Calculated properties

Compound & Space group & Functional & Result \\
\hline
IrPtZn$_{2}$ & P4/mmm & r²SCAN & bare intraband plasma frequency ħω_p 6.18 eV; lowest of the three principal unscreened plasma energies 5.78 eV; position of the lowest plasmon resonance 19.57 eV; LSPR quality factor −ε′/ε″ (λ = 633 nm) 0.09; solar absorptance at zero transmittance 38 %; T$_{vis}$ of a 10 nm film 24 % \\
Ti$_{6}$ZnIn & P4/mmm & r²SCAN & bare intraband plasma frequency ħω_p 2.49 eV; lowest of the three principal unscreened plasma energies 2.42 eV; position of the lowest plasmon resonance 15.16 eV; LSPR quality factor −ε′/ε″ (λ = 633 nm) 0.15; solar absorptance at zero transmittance 40 %; T$_{vis}$ of a 10 nm film 25 % \\
Zr$_{3}$TaN$_{4}$ & R-3m & r²SCAN & bare intraband plasma frequency ħω_p 8.04 eV; lowest of the three principal unscreened plasma energies 7.92 eV; position of the lowest plasmon resonance 3.64 eV; width of the transparent window on the high-energy side of the plasmon 0.00 eV; LSPR quality factor −ε′/ε″ (λ = 633 nm) 6.0; solar absorptance at zero transmittance 11 % \\
AgGa$_{5}$Al$_{4}$ & C2/m & r²SCAN & bare intraband plasma frequency ħω_p 7.17 eV; lowest of the three principal unscreened plasma energies 5.20 eV; position of the lowest plasmon resonance 14.14 eV; LSPR quality factor −ε′/ε″ (λ = 633 nm) 1.0; solar absorptance at zero transmittance 19 %; T$_{vis}$ of a 10 nm film 11 % \\
Fe$_{2}$CoCuN & P4/mmm & r²SCAN & bare intraband plasma frequency ħω_p 3.59 eV; lowest of the three principal unscreened plasma energies 3.31 eV; position of the lowest plasmon resonance 12.65 eV; solar absorptance at zero transmittance 49 %; T$_{vis}$ of a 10 nm film 30 %; hyperbolic bandwidth 0.00 eV \\
CaFe$_{2}$Ga$_{2}$C & P4/mmm & r²SCAN & bare intraband plasma frequency ħω_p 2.56 eV; position of the lowest plasmon resonance 15.31 eV; solar absorptance at zero transmittance 47 %; T$_{vis}$ of a 10 nm film 30 %; absorptive part ε$_{2}$ of the interband dielectric function averaged from 800 to 2500 nm 33 \\
La$_{8}$IrAl$_{2}$ & C2/m & r²SCAN & bare intraband plasma frequency ħω_p 2.44 eV; lowest of the three principal unscreened plasma energies 2.09 eV; position of the lowest plasmon resonance 11.35 eV; LSPR quality factor −ε′/ε″ (λ = 633 nm) 0.22; solar absorptance at zero transmittance 37 %; T$_{vis}$ of a 10 nm film 19 % \\
Ba2SrSn2Sb4 & C2/m & r2SCAN+rVV10 & bare intraband plasma frequency ħω_p 2.49 eV; lowest of the three principal unscreened plasma energies 1.16 eV; position of the lowest plasmon resonance 11.53 eV; solar absorptance at zero transmittance 54 %; T$_{vis}$ of a 10 nm film 30 %; hyperbolic bandwidth 0.13 eV \\
CaPd$_{5}$Sn$_{3}$ & Cmcm & r²SCAN & bare intraband plasma frequency ħω_p 3.37 eV; lowest of the three principal unscreened plasma energies 3.00 eV; LSPR quality factor −ε′/ε″ (λ = 633 nm) 0.49; solar absorptance at zero transmittance 37 %; T$_{vis}$ of a 10 nm film 31 %; hyperbolic bandwidth 0.00 eV \\
TiTaB2 & Amm2 & r²SCAN & bare intraband plasma frequency ħω_p 4.99 eV; lowest of the three principal unscreened plasma energies 3.81 eV; position of the lowest plasmon resonance 22.02 eV; solar absorptance at zero transmittance 47 %; T$_{vis}$ of a 10 nm film 24 %; hyperbolic bandwidth 0.00 eV \\
La5NiAu2 & Pbam & r²SCAN & bare intraband plasma frequency ħω_p 2.09 eV; lowest of the three principal unscreened plasma energies 1.66 eV; position of the lowest plasmon resonance 11.12 eV; LSPR quality factor −ε′/ε″ (λ = 633 nm) 0.54; solar absorptance at zero transmittance 36 %; T$_{vis}$ of a 10 nm film 31 % \\
FeAl$_{5}$ & Pmma & r²SCAN & bare intraband plasma frequency ħω_p 3.60 eV; lowest of the three principal unscreened plasma energies 2.64 eV; position of the lowest plasmon resonance 17.32 eV; solar absorptance at zero transmittance 36 %; T$_{vis}$ of a 10 nm film 10 %; hyperbolic bandwidth 0.00 eV \\
Ca$_{3}$Au & P2$_{1}$/m & r²SCAN & bare intraband plasma frequency ħω_p 3.12 eV; lowest of the three principal unscreened plasma energies 2.89 eV; position of the lowest plasmon resonance 3.86 eV; width of the transparent window on the high-energy side of the plasmon 0.00 eV; LSPR quality factor −ε′/ε″ (λ = 633 nm) 1.2; solar absorptance at zero transmittance 30 % \\
Sc$_{5}$CO$_{5}$ & C2/m & r²SCAN & bare intraband plasma frequency ħω_p 3.34 eV; lowest of the three principal unscreened plasma energies 2.78 eV; position of the lowest plasmon resonance 1.62 eV; width of the transparent window on the high-energy side of the plasmon 0.81 eV; solar absorptance at zero transmittance 66 %; T$_{vis}$ of a 10 nm film 87 % \\
SrCu$_{2}$Zn & R-3m & r²SCAN & bare intraband plasma frequency ħω_p 6.14 eV; lowest of the three principal unscreened plasma energies 3.50 eV; position of the lowest plasmon resonance 8.15 eV; LSPR quality factor −ε′/ε″ (λ = 633 nm) 2.0; solar absorptance at zero transmittance 27 %; T$_{vis}$ of a 10 nm film 56 % \\
PtAu5 & Cmmm & r²SCAN & bare intraband plasma frequency ħω_p 6.88 eV; lowest of the three principal unscreened plasma energies 6.53 eV; position of the lowest plasmon resonance 23.64 eV; LSPR quality factor −ε′/ε″ (λ = 633 nm) 0.58; solar absorptance at zero transmittance 31 %; T$_{vis}$ of a 10 nm film 30 % \\
Ba$_{2}$PdPtBi$_{4}$ & Amm2 & r2SCAN+rVV10 & bare intraband plasma frequency ħω_p 3.46 eV; lowest of the three principal unscreened plasma energies 2.15 eV; position of the lowest plasmon resonance 10.59 eV; LSPR quality factor −ε′/ε″ (λ = 633 nm) 0.07; solar absorptance at zero transmittance 46 %; T$_{vis}$ of a 10 nm film 35 % \\
Co$_{3}$Al$_{4}$ & R-3m & r²SCAN & bare intraband plasma frequency ħω_p 3.24 eV; position of the lowest plasmon resonance 18.88 eV; LSPR quality factor −ε′/ε″ (λ = 633 nm) 0.31; solar absorptance at zero transmittance 43 %; T$_{vis}$ of a 10 nm film 36 %; absorptive part ε$_{2}$ of the interband dielectric function averaged from 800 to 2500 nm 38 \\
AgZn$_{2}$ & Cm & r²SCAN & bare intraband plasma frequency ħω_p 8.45 eV; lowest of the three principal unscreened plasma energies 7.97 eV; position of the lowest plasmon resonance 9.77 eV; LSPR quality factor −ε′/ε″ (λ = 633 nm) 0.44; solar absorptance at zero transmittance 21 %; T$_{vis}$ of a 10 nm film 19 % \\
Y$_{4}$MgSe$_{5}$ & I4/m & r²SCAN & bare intraband plasma frequency ħω_p 3.92 eV; lowest of the three principal unscreened plasma energies 3.36 eV; position of the lowest plasmon resonance 2.48 eV; width of the transparent window on the high-energy side of the plasmon 0.23 eV; LSPR quality factor −ε′/ε″ (λ = 633 nm) 1.2; solar absorptance at zero transmittance 41 % \\
Co$_{2}$ZnAl & P4/mmm & r²SCAN & bare intraband plasma frequency ħω_p 4.73 eV; lowest of the three principal unscreened plasma energies 4.48 eV; position of the lowest plasmon resonance 17.49 eV; LSPR quality factor −ε′/ε″ (λ = 633 nm) 0.26; solar absorptance at zero transmittance 45 %; T$_{vis}$ of a 10 nm film 30 % \\
La5Sb2NSe & P4/mmm & r2SCAN+rVV10 & bare intraband plasma frequency ħω_p 2.93 eV; lowest of the three principal unscreened plasma energies 1.79 eV; position of the lowest plasmon resonance 11.17 eV; solar absorptance at zero transmittance 57 %; T$_{vis}$ of a 10 nm film 54 %; hyperbolic bandwidth 0.00 eV \\
Zn$_{2}$SiAs$_{3}$ & Imm2 & r²SCAN & bare intraband plasma frequency ħω_p 3.35 eV; lowest of the three principal unscreened plasma energies 0.95 eV; position of the lowest plasmon resonance 16.47 eV; solar absorptance at zero transmittance 60 %; T$_{vis}$ of a 10 nm film 65 %; hyperbolic bandwidth 1.50 eV \\
La$_{2}$Pt$_{7}$ & R-3m & r²SCAN & bare intraband plasma frequency ħω_p 2.54 eV; lowest of the three principal unscreened plasma energies 2.38 eV; LSPR quality factor −ε′/ε″ (λ = 633 nm) 0.16; solar absorptance at zero transmittance 39 %; T$_{vis}$ of a 10 nm film 19 %; hyperbolic bandwidth 0.00 eV \\
Zn$_{6}$P$_{5}$ & R-3c & r²SCAN & bare intraband plasma frequency ħω_p 2.68 eV; lowest of the three principal unscreened plasma energies 2.08 eV; position of the lowest plasmon resonance 16.50 eV; solar absorptance at zero transmittance 63 %; T$_{vis}$ of a 10 nm film 51 %; hyperbolic bandwidth 0.05 eV \\
Ir$_{2}$P & Fm-3m & r²SCAN & bare intraband plasma frequency ħω_p 7.94 eV; position of the lowest plasmon resonance 10.63 eV; solar absorptance at zero transmittance 35 %; T$_{vis}$ of a 10 nm film 45 %; absorptive part ε$_{2}$ of the interband dielectric function averaged from 800 to 2500 nm 11 \\
La$_{6}$Pt$_{13}$In$_{4}$ & Im-3m & r²SCAN & bare intraband plasma frequency ħω_p 2.10 eV; position of the lowest plasmon resonance 12.12 eV; LSPR quality factor −ε′/ε″ (λ = 633 nm) 0.06; solar absorptance at zero transmittance 45 %; T$_{vis}$ of a 10 nm film 28 %; absorptive part ε$_{2}$ of the interband dielectric function averaged from 800 to 2500 nm 40 \\
YPdSn$_{2}$ & P4/nmm & r²SCAN & bare intraband plasma frequency ħω_p 4.86 eV; lowest of the three principal unscreened plasma energies 1.07 eV; position of the lowest plasmon resonance 13.12 eV; solar absorptance at zero transmittance 42 %; T$_{vis}$ of a 10 nm film 23 %; hyperbolic bandwidth 0.56 eV \\
Sc$_{3}$VO & P4/mmm & r²SCAN & bare intraband plasma frequency ħω_p 1.39 eV; lowest of the three principal unscreened plasma energies 1.32 eV; position of the lowest plasmon resonance 8.42 eV; solar absorptance at zero transmittance 53 %; T$_{vis}$ of a 10 nm film 31 %; hyperbolic bandwidth 0.00 eV \\
BiSn$_{3}$Te$_{4}$ & R-3m & r2SCAN+rVV10 & bare intraband plasma frequency ħω_p 4.61 eV; lowest of the three principal unscreened plasma energies 3.37 eV; position of the lowest plasmon resonance 6.57 eV; LSPR quality factor −ε′/ε″ (λ = 633 nm) 0.89; solar absorptance at zero transmittance 28 %; T$_{vis}$ of a 10 nm film 14 % \\
Mg3ZnBi & P21/m & r²SCAN & bare intraband plasma frequency ħω_p 4.15 eV; lowest of the three principal unscreened plasma energies 3.46 eV; position of the lowest plasmon resonance 12.48 eV; LSPR quality factor −ε′/ε″ (λ = 633 nm) 0.09; solar absorptance at zero transmittance 38 %; T$_{vis}$ of a 10 nm film 15 % \\
Ti$_{2}$Pd$_{9}$Al & P4/mmm & r²SCAN & bare intraband plasma frequency ħω_p 2.72 eV; lowest of the three principal unscreened plasma energies 2.47 eV; position of the lowest plasmon resonance 20.93 eV; LSPR quality factor −ε′/ε″ (λ = 633 nm) 0.05; solar absorptance at zero transmittance 38 %; T$_{vis}$ of a 10 nm film 12 % \\